Computed values

trigonal La₃Pt₄In₂Ge₂ [P3̄m1, #164] by DFT (r2SCAN) (remark: metallic, and in good metals electrons carry most of the heat) -> bulk over shear modulus 3.32, longitudinal sound speed 3.60 km/s, transverse sound speed 1.67 km/s, mean sound speed 1.88 km/s, Debye temperature 196 K, minimum lattice thermal conductivity 0.47 W/(m K)
L12-ordered CoPt₃, gallium dissolved at low concentration by DFT (r2SCAN) (remark: it replaces Co) -> heat of solution at saturation 0.29 eV, change of volume 1.8 Å³ per solute atom
orthorhombic Nb₃W₂Mo₃ [Immm, #71] by DFT (r2SCAN) -> volume 16.5 Å³ per atom
monoclinic Mg₃Zr₂NbN₆ [C2/m, #12] by DFT (r2SCAN) -> reflectance (450 nm) 33 %, reflectance (550 nm) 22 %, reflectance (633 nm) 18 %, reflectance (650 nm) 17 %
rhombohedral GeTa₃(PO₄)₆ [R3, #146] by DFT (r2SCAN) -> effective density of valence states at 300 K 5.8e+20 per cm³
monoclinic ordered ZnSnAs₀.₅P₁.₅(100) [C2, #5] by DFT (r2SCAN) -> surface energy 0.81 J/m²
monoclinic Co₂TeO₃ [C2/c, #15] by r²SCAN+U -> distance to the next valence band of its spin 0.00 eV
Ba8Ni6N7 [C2/c], (010) surface, ending in 2 Ba over 2 N by DFT (r2SCAN) -> moment within spheres of topmost atoms (Ni) 0.31 μB